Simulation summary

| Crystal | Symmetry | Case | Theory | Remark | Result |
|---|---|---|---|---|---|
| Co$_{3}$(C$_{2}$O$_{4}$)(SeO$_{3}$)$_{2}$ | C2/m, No. 12 | - | DFT-HSE06 | - | electronic dielectric constant 3.25; optical refractive index 1.80; refractive index anisotropy (Δn) 0.149; R (below E$_{g}$) 0.082; electronic part of the polarisability (α$_{el}$) 21.4 Å³ per formula unit |
| ordered Mg$_{7}$Sn$_{0.5}$Si$_{0.5}$ | P-6m2, No. 187 | - | DFT-r2SCAN | - | Sn 5s projected DOS at the Fermi level (states/eV per Sn atom) 0.044; Sn 5p projected DOS at the Fermi level (states/eV per Sn atom) 0.56; Si 3p projected DOS at the Fermi level (states/eV per Si atom) 0.62 |
| RbTlGa$_{2}$F$_{8}$ | I-4, No. 82 | - | DFT-r2SCAN | - | computed minimum vertical band gap in the presence of SOC 5.37 eV |
| Lu$_{2}$UTiO$_{8}$ | C2, No. 5 | - | DFT-HSE06 | - | average volume per atom 12.2 Å3/atom |
| CaMo$_{2}$O$_{7}$ | P2$_{1}$, No. 4 | conduction-band electrons | HSE06 + spin-orbit coupling | The electrons are so heavy that they may hop rather than move in bands, which the calculation assumes | peak thermoelectric power factor per relaxation time at 300 K 4.0 ×10¹⁰ W/(m K² s); peak thermoelectric power factor per relaxation time at 600 K 3.8 ×10¹⁰ W/(m K² s); peak thermoelectric power factor per relaxation time at 900 K 3.3 ×10¹⁰ W/(m K² s) |
| SrZn2F6 | P-31m | - | DFT-PBEsol | - | C$_{33}$ 84.16 GPa; C$_{44}$ 36.35 GPa; ν (Hill average) 0.342; longitudinal wave velocity of the polycrystalline aggregate 4.962 km s⁻¹; transverse wave speed c$_{T}$ in a polycrystalline solid 2.433 km s⁻¹; elastic Debye temperature θ$_{D}$ 336.7 K |
| ordered GeSe$_{0.75}$S$_{0.25}$ | Pmn2$_{1}$, No. 31 | N$_\text{S}$ center | a hydrogen-like model (on r2SCAN's band mass) | a hydrogen-like estimate | acceptor ionization energy ΔE$_{A}$ from the valence band edge 0.00 eV; depth ΔE of the deepest defect level from the closer of E$_{c}$ and E$_{v}$ 0.00 eV |
| Mg$_{3}$Au$_{4}$Zn$_{2}$ | C2/m, No. 12 | - | DFT-r2SCAN | - | imaginary part of the dielectric constant due to interband transitions at 3 eV 7.6; imaginary part of the dielectric constant due to interband transitions at 5 eV 3.6 |